Computed values

Within HISS+SOC, MoNi4 (I4/m) is found to have a cell volume V (10 atoms) of 110.8 Å³ and a volume per atom of 11.08 Å³.
Cs2KRbTeSe5 (Cm) was studied in optPBE-vdW, where its cell volume V (20 atoms) equals 739.8 Å³.
TaSi4GeC4 (Cm) was studied in r2SCAN, where its cell volume V (Z = 2) equals 252.6 Å³.
Ru4CoPt3Al8 (I4/mmm) was studied in PBEsol, where its cell volume V (32 atoms) equals 422.5 Å³ and its volume per atom equals 13.20 Å³.
AlGaSTe (P3m1) was studied in r²SCAN+rVV10, where its cell volume V (4 atoms) equals 104.3 Å³.
Mg2ZnTe3 (magnesium zinc telluride) (I-4m2) was studied in LAK, where its cell volume V equals 397.8 Å³, its number of atoms in the cell equals 12 and its volume per atom equals 33.15 Å³.
Within r²SCAN+D3(BJ), BrI3O4Sc4 (Cm) is found to have a cell volume V of 519.4 Å³, a number of atoms in the cell of 24 and a volume per atom of 21.64 Å³.
Within PBEsol, AlTaO4 (I41/amd) is found to have a cell volume V (24 atoms) of 253.7 Å³.